crystal & space group & theory & result \\
\hline
VPt12Al3 & P4/mmm & r2SCAN & magnitude of the V spin magnetic moment with spin-orbit coupling 1.28 μB \\
AgCmTe2 & P-421m & r2SCAN+rVV10 & Cm spin moment magnitude (with SOC) 6.63 μB \\
Cs2PuI2Cl4 & I4/mmm & r2SCAN+rVV10 & magnitude of the Pu spin magnetic moment with spin-orbit coupling 3.94 μB \\
Mn2PdPt9 & P4/mmm & r2SCAN & magnitude of the Mn spin magnetic moment with spin-orbit coupling 4.07 μB \\
Hf2CrPt9 & P4/mmm & r2SCAN & magnitude of the Cr spin magnetic moment with spin-orbit coupling 3.34 μB; total spin magnetization with SOC 3.28 μB per formula unit \\
TlCaCrCl6 & P-31c & r2SCAN+U+rVV10 & magnitude of the Cr spin magnetic moment with spin-orbit coupling 2.75 μB \\
perovskite PbRuO3 & Pnma & r2SCAN & magnitude of the Ru spin magnetic moment with spin-orbit coupling 1.10 μB; magnitude of the O spin magnetic moment with spin-orbit coupling 0.17 μB; total spin magnetization with SOC 1.99 μB per formula unit \\
ZrCoSn & F-43m & r2SCAN & magnitude of the Co spin magnetic moment with spin-orbit coupling 1.21 μB \\
Rb4BaPu3O12 & Im-3m & r2SCAN & magnitude of the Pu spin magnetic moment with spin-orbit coupling 1.77 μB; total spin magnetization with SOC 5.64 μB per formula unit \\
Ba3MnU2S9 & P-3m1 & r2SCAN+rVV10 & magnitude of the Mn spin magnetic moment with spin-orbit coupling 4.03 μB; magnitude of the U spin magnetic moment with spin-orbit coupling 1.22 μB \\
Gd3NpO4Br4 & Amm2 & r2SCAN+rVV10 & magnitude of the Gd spin magnetic moment with spin-orbit coupling 6.81 μB; magnitude of the Np spin magnetic moment with spin-orbit coupling 3.18 μB \\
Mg2ScUN4 & P2/m & r2SCAN & magnitude of the U spin magnetic moment with spin-orbit coupling 0.79 μB \\
Ra3Tc2O7 & I4/mmm & r2SCAN & magnitude of the Tc spin magnetic moment with spin-orbit coupling 1.52 μB \\
AgPbMnBr6 & P312 & r2SCAN+U+rVV10 & magnitude of the Ag spin magnetic moment with spin-orbit coupling 0.13 μB; magnitude of the Mn spin magnetic moment with spin-orbit coupling 4.52 μB; total spin magnetization with SOC 4.42 μB per formula unit \\
Mg2HfFeRh4 & P4/mmm & r2SCAN & magnitude of the Fe spin magnetic moment with spin-orbit coupling 3.48 μB; magnitude of the Rh spin magnetic moment with spin-orbit coupling 0.35 μB; total spin magnetization with SOC 4.32 μB per formula unit \\
Zr3Fe2Ir & P4/mmm & r2SCAN & magnitude of the Fe spin magnetic moment with spin-orbit coupling 1.83 μB; total spin magnetization with SOC 1.42 μB per formula unit \\